Calculated properties

Calculations on Ba4AsSe2Br [P2/m] with PET-MAD-S 1.6+D3(BJ) (machine-learned potential) yield a cell volume V of 292.9 Å³ and a number of atoms in the cell of 8.